Calculated properties

| Crystal | Method | Remark | Harmonic c<sub>V</sub> at 100 K [J g⁻¹ K⁻¹] | Harmonic c<sub>V</sub> at 150 K [J g⁻¹ K⁻¹] | Harmonic c<sub>V</sub> at 200 K [J g⁻¹ K⁻¹] | Harmonic c<sub>V</sub> at 250 K [J g⁻¹ K⁻¹] | Harmonic c<sub>V</sub> at 300 K [J g⁻¹ K⁻¹] | Harmonic c<sub>V</sub> at 400 K [J g⁻¹ K⁻¹] |
|---|---|---|---|---|---|---|---|---|
| amorphous Fe57Co21Ta12Cr10 | r2SCAN | a learned potential made the glass | 0.201 | 0.265 | 0.297 | 0.314 | 0.324 | 0.335 |
| amorphous Hf32Te68 oxide | r2SCAN+rVV10 | a learned potential made the glass | 0.157 | 0.221 | 0.268 | 0.303 | 0.329 | 0.363 |